Simulation summary

1. bct Sn (No. 139): MACE-MPA-0 (machine-learned potential) (remark: doubtful: it relaxed to a cell whose proportions differ from the given one's by over 8%) volume of the conventional unit cell 54.95 Å³, number of atoms in the cell 2
2. HfNi2Si4 (hafnium nickel silicide) (No. 63): DFT (r2SCAN) unit cell volume (Z = 4) 383.9 Å³
3. Nb2VMoO6 (niobium vanadium molybdenum oxide) (No. 146): PET-OMat-S (machine-learned potential) (remark: doubtful: it relaxed to a cell whose proportions differ from the given one's by over 8%) unit cell volume (hexagonal axes, Z = 3) 355.5 Å³
4. Ruddlesden–Popper K2NiF4: DFT (r2SCAN) (remark: not the ground state) unit-cell volume 208.8 Å³, number of atoms in the cell 14
5. lanarkite-type Pb2MoO5: DFT (PBE) volume of the conventional unit cell 599.5 Å³, number of formula units Z 4, volume per atom 18.73 Å³
6. Ni-Cu compound Ni3Cu (No. 123): DFT (r2SCAN) volume of the conventional unit cell 42.92 Å³, number of atoms in the cell 4
7. Cu-Co-Pt-Ni compound Cu3Co2PtNi2 (No. 69): hybrid DFT (HSE06) (remark: doubtful: it relaxed to a cell whose proportions differ from the given one's by over 8%) volume of the unit cell (32 atoms) 401.6 Å³
8. Pu2SbP (No. 123): PET-OMat-S (machine-learned potential) unit cell volume 107.2 Å³, number of formula units Z 1, volume per atom 26.80 Å³
9. NaMn5Se8 (sodium manganese selenide) (No. 8): DFT (r2SCAN) cell volume V (Z = 2) 613.2 Å³
10. Na2BrCl (No. 123): DFT (PBEsol) unit cell volume 96.78 Å³, number of formula units Z 1
11. spessartine garnet Mn3Al2Si3O12: r²SCAN+rVV10 cell volume 1552 Å³, number of atoms in the cell 160, volume per atom 9.700 Å³
12. LiInSeS (No. 160): r²SCAN+rVV10 conventional cell volume (hexagonal axes, Z = 3) 238.9 Å³
13. NbTaSi2 (niobium tantalum silicide) (No. 123): DFT (PBEsol) cell volume V 66.32 Å³, number of atoms in the cell 4
14. K3Li2TlF9 (potassium lithium thallium fluoride) (No. 164): DFT (r2SCAN) unit cell volume 209.1 Å³, number of atoms in the cell 15
15. RaY2PdO5 (radium yttrium palladium oxide) (No. 127): DFT (r2SCAN) unit cell volume (Z = 2) 254.7 Å³
16. w-InN: DFT (PBE) unit-cell volume 63.86 Å³, number of formula units Z 2
17. HI (No. 36): rev-vdW-DF2 (remark: doubtful) unit cell volume (Z = 4) 227.5 Å³
18. 2H-YCuO2: DFT (r2SCAN) unit cell volume 122.5 Å³, number of formula units Z 2
19. Cu-Li compound CuLi (No. 221): hybrid DFT (HSE06) unit cell volume 26.17 Å³, number of formula units Z 1
20. FeNbO4 (C2/m): r²SCAN+U cell volume 307.4 Å³, number of atoms in the cell 24
21. marcasite-type FeSe2 (No. 58): DFT (LDA) cell volume 92.95 Å³, number of formula units Z 2, volume per atom 15.49 Å³
22. Mg-Ir compound Mg3Ir2 (No. 139): DFT (PBEsol) conventional cell volume 155.9 Å³, number of atoms in the cell 10
23. Fe-Ir compound FeIr8 (No. 139): DFT (r2SCAN) unit cell volume 252.2 Å³, number of formula units Z 2, volume per atom 14.01 Å³
24. Li2RaGeSe4 (No. 121): PET-MAD-S 1.6 (machine-learned potential) cell volume V 438.9 Å³, number of atoms in the cell 16